Simulation summary

crystal, symmetry, system, method, remark, result
orthorhombic CrNbSi, "Pnma, orthorhombic", -, r²SCAN, "The state that began with all its spins parallel has moments of quite other sizes, and lies 168 meV per spin above this order in r2SCAN, which is far less than in the model. So its spins don't follow the model, and none of these values can be relied on", T_N 1360 K; mean-field ordering temperature 1980 K; Θ_CW -886 K; magnon band width 517 meV; max. magnon speed 130 km/s
NbTiN2, Pmc21, -, SevenNet-0 (machine-learned potential), -, bulk modulus B 319 GPa
monoclinic BiSb3Se6, "P2_1/m, monoclinic", "substitutional Pb impurity at the Bi site, under the most favorable growth conditions for the defect", r²SCAN+rVV10 with HSE06 band edges, -, formation energy at the VBM for charge state +1 0.46 eV; formation energy at the VBM for charge state 0 0.16 eV; formation energy at the VBM for charge state -1 0.16 eV
orthorhombic Sn2SeS, "Pmn2_1, orthorhombic", -, r²SCAN+rVV10, -, calculated lowest direct bandgap including spin-orbit interaction 1.16 eV